{"compound": "Ba3Sb2P", "space_group": "P-62m", "method": "r2SCAN and r2SCAN+rVV10", "total (electronic + ionic) dielectric constant": 13}